Calculated properties

When BaCaPb [Pnma] is calculated with HSE, the calculated least direct gap is 0.66 eV and the calculated band gap with spin-orbit coupling is 0.37 eV.

We ran r2SCAN with HSE06 band edges on a S self-interstitial in GeS₂ [I4̄2d] (remark: further charges may be stable) and found that its transition level above valence band (+2/+1) is 0.55 eV, its transition level below conduction band (+2/+1) is 3.15 eV, its transition level above valence band (+1/0) is 0.58 eV and its transition level below conduction band (+1/0) is 3.12 eV.